We ran r²SCAN+rVV10 on IrTe₂/1L-α-In₂Se₃ (octahedral In down) and found that its work function Φ of the contact is 5.136 eV.